When GdPd2Al3 (P6/mmm, No. 191) is calculated with r2SCAN, the unscreened Drude ħω_p is 4.94 eV, the minimum Drude plasma frequency over polarization directions is 4.69 eV, the ħω of the lowest plasmon is 15.50 eV, the LSPR quality factor −ε′/ε″ (λ = 633 nm) is 0.07, the absorptance averaged over the solar spectrum in the opaque limit is 41 % and the luminous transmittance T_lum for a 10 nm thin film is 39 %.